According to PET-MAD-S 1.6 (machine-learned potential), Mo6AlSn in Pm-3 has a cell volume (Z = 1) of 127.2 Å³ and a volume per atom of 15.90 Å³.

According to PBE0, Ga2SiO5 in P-1 has a cell volume of 321.6 Å³ and a number of formula units Z of 4.

At the r2SCAN meta-GGA level, NaV₇O₈ in Fmm2 shows a cell volume of 632.3 Å³ and a number of formula units Z of 4.

According to SevenNet-l3i5 (machine-learned potential), SrZn₂Ge₂ in I4/mmm has a cell volume of 211.0 Å³ and a number of atoms in the cell of 10.